Simulation summary

CsLiMnS2 [I-4m2] by r²SCAN → average volume per atom 24 A^3/atom
Ba2CuCr2F14 [C2/c] by HSE06 → computed energy gap 2.1 eV
Sr2Pd4SnAs3 [P-4m2] by r²SCAN → density of states at the Fermi level with spin-orbit coupling 0.56 per eV per atom
Y3SbP [Pnma] by r2SCAN+rVV10 → main component V_zz of the EFG tensor at Sb -9.25 ×10²¹ V/m², electric field gradient asymmetry η at the antimony nucleus 0.50, absolute value of eQV_zz/h at the antimony nucleus 121 MHz, Sb NQR frequency ν_NQR (highest line) 34.9 MHz, main component V_zz of the EFG tensor at P 2.44 ×10²¹ V/m², electric field gradient asymmetry η at the phosphorus nucleus 0.52